DFT results

Formula  Space group  Method  Result
Zr3Cu  P4/mmm  PBEsol  lowest optical phonon at the zone centre (negative if imaginary) 105.2 cm⁻¹; resistivity from phonons at 300 K (in the basal plane) 36.47 μΩ cm; resistivity from phonons at 300 K (along c) 54.58 μΩ cm; electron-phonon coupling constant λ 0.488; electrons' mean free path at 300 K 3.878 nm
monoclinic AgPd2Sr2  C2/c, no. 15  SG4  formation energy -0.43 eV/atom